PbScPuO6 (space group P-31c) was studied in r2SCAN+U, where its calculated Eg equals 1.6 eV.
Within r2SCAN+rVV10, Ta18.9Y11.2Ti1.9O67.9 glass (remark: a learned potential made the glass) is found to have a density (d) of 7.042 g/cm^3, a Young's modulus of 98.9 GPa, an average coordination number of the cations of 6.19, a bond length averaged over all bonds of 2.115 Å and a formation energy of -3.35 eV per atom.
Within PET-OMat-S (machine-learned potential), BaAu5 (space group P6/mmm) is found to have a formation energy per atom of -0.5 eV per atom.
ordered LiIn0.5Ga0.5S1.5Se0.5 (space group P1, No. 1) was studied in r²SCAN, where its mean atomic volume equals 22 Å³/atom.
Within r2SCAN+rVV10, Co(IO3)2·4H2O (space group P21/c) is found to have a magnetic moment of 0.1 μB per atom.
Li on Mg's site in Mg3Te2Se (space group Cc) (site 4a at 0 0.07 0, in the growth that favours it most) was studied in r2SCAN+rVV10 with HSE06 band edges (remark: further charges may be stable), where its energy of defect formation with the Fermi level at the gap centre equals 0.30 eV.
NdMn4Al8 (space group I4/mmm, No. 139) was studied in r²SCAN, where its ρλ figure of merit along the worst transport axis equals 33.6 ×10⁻¹⁶ Ω m².
Within r²SCAN, YScMo2 (space group P4mm, No. 99) is found to have a L* (CIELAB colour) of 78, a CIE a* of -2, a b* of 2 and a C* value in CIELAB color space of 3.
Within r2SCAN with HSE06 band edges, C on N's site in Ba4B2ON4 (space group Cmce) is found to have an E(0/-) - E_VBM of 1.70 eV and an E_CBM - E(0/-) of 2.30 eV.
Within PET-OMat-S (machine-learned potential), CrSi2 (space group Fddd, No. 70) (+1% (001) biaxial strain) is found to have a lowest Γ-point phonon frequency excluding acoustic modes (imaginary reported as negative) of 182.8 cm⁻¹.
Within rev-vdW-DF2, YC (space group C2/m, No. 12) is found to have an interlayer sliding barrier of 9.80 meV Å⁻² and a barrier height for layer gliding (at the higher-barrier gap where there are two) of 9.80 meV Å⁻².
CaFeNiSi2(100) surface (space group I-4m2, No. 119) (9.7 Å thick layer) was studied in GGA-PBEsol, where its E_surf equals 1.9 J/m^2.
HfScZnGa (space group F-43m, No. 216) was studied in HSE, where its density of electronic states g(E) within roughly 0.2 eV on either side of the Fermi level equals 0.346 states/eV per atom and its mean magnitude of the group velocity on the Fermi surface equals 3.970 10⁵ m/s.
Within r²SCAN, DyMoO4Br (space group P-1) (remark: 4f levels left out) is found to have an energy above the convex hull of 0.0 meV per atom and a theoretical density of 5.42 g/cm^3.
monoclinic Al2O3(100) on top of cubic RuS2(100) was studied in r2SCAN+rVV10, where its work of separation (WoS) equals 0.46 J/m^2, its smallest cross-interface atomic separation equals 2.84 Å and its interface dipole potential equals 0.32 eV.
Within r²SCAN, KCuPO4 (space group Cmce, No. 64) (for T = 300 K) is found to have a lattice thermal conductivity (κl) along [100] of 3.5 W/m·K, a κL,b of 1.9 W/m·K and a lattice thermal conductivity along [001] of 1.3 W/m·K.
YNiB2 (space group Amm2, No. 38) (4 GPa) was studied in MACE-MPA-0 (machine-learned potential) (remark: without LO-TO splitting), where its highest phonon wavenumber at q = 0 (without LO–TO splitting) equals 932 cm⁻¹.
Within r²SCAN, Al4SiO8 (space group P21, No. 4) is found to have a magnetic moment of 0.0 μB per atom.
Within GGA-PBEsol, Nb6CuAsP (space group P-6) is found to have a density of electronic states g(E) within roughly 0.2 eV on either side of the Fermi level of 0.882 states/eV per atom.
Within r²SCAN, Cu5Au6Si (space group Immm, No. 71) is found to have a main component Vzz of the EFG tensor at Si of -0.33 ×10²¹ V/m² and an EFG asymmetry parameter η at the Si site of 0.71.
Within r²SCAN, Zr2Al3 (space group Fdd2, No. 43) is found to have a L* (CIELAB colour) of 76, a CIE a* of 2, a b* of 1 and a C* value in CIELAB color space of 2.
Within r2SCAN with HSE06 band edges, interstitial H in Ca5Si2O8(CO3) (space group P21/c) (in the growth that favours it most) (remark: further charges may be stable) is found to have an E_f(q = +1, EF = E_VBM) of -1.96 eV and an E_f(q = -1, EF = E_VBM) of 6.15 eV.
Ba3Ga4Al2 (space group C2/m) was studied in r²SCAN, where its Ba 5p electron count per atom (filled states) equals 5.9, its centre of gravity of the occupied Ba 5p states with respect to the Fermi energy equals -13.85 eV, its Ga 4s electron count per atom (filled states) equals 1.2, its centre of gravity of the occupied Ga 4s states with respect to the Fermi energy equals -6.12 eV, its Ga 4p electron count per atom (filled states) equals 2.6 and its centre of gravity of the occupied Ga 4p states with respect to the Fermi energy equals -2.04 eV.
K3SmTm2S6 (space group C2/m, No. 12) was studied in r2SCAN+rVV10, where its me* along b equals 0.49 m₀, its electron effective mass along [100] equals 0.49 m₀ and its effective electron mass along c* equals 0.71 m₀.
Within r²SCAN, Cu7Te4 (space group P-3m1) is found to have a N(EF) including spin-orbit coupling of 0.25 per eV per atom.
Si–Al–O–N glass (26.3 at.% Si, 12.4 at.% Al, 41.7 at.% O and 19.6 at.% N) was studied in a learned potential, where its mass per unit volume equals 2.694 g/cm^3, its atomic number density ρ0 equals 80.526 atoms/nm³ and its average coordination number of the cations equals 4.072.
Sr2MgNi16 (space group R3m, No. 160) was studied in r²SCAN, where its average partial charge on strontium by Bader partitioning equals 1.30 e, its average partial charge on magnesium by Bader partitioning equals 1.59 e and its average partial charge on nickel by Bader partitioning equals -0.26 e.
CsSeCN(100) surface (space group Pnma, No. 62) (terminated by Se over CsC) was studied in r2SCAN+rVV10, where its isotropic part of the surface stress tensor (positive for tension) equals 0.1 N/m.
CrZn (space group P4/nmm, No. 129) was studied in SCAN+rVV10, where its mean atomic volume equals 12 Å³/atom.
ZrSnF6 (space group Cmme) was studied in r2SCAN+rVV10, where its hole DOS effective mass equals 3.1 m₀, its valence-band effective DOS at 300 K equals 1.4e+20 cm⁻³ and its splitting of the top two valence bands equals 0.28 eV.
Within r2SCAN+rVV10, CuSO3 (space group C2/m, No. 12) is found to have a 46 component of the elastic stiffness tensor in Voigt notation of 4.6 GPa.
Within r²SCAN, ZnGaSnSb3 (space group Imm2, No. 44) is found to have a theoretical density of 5.58 g/cm^3, a formation energy ΔEcp relative to the most competing phases of 31 meV per atom, an E_coh per atom of 2.64 eV per atom and a DOS at EF of 0.00 per eV per atom.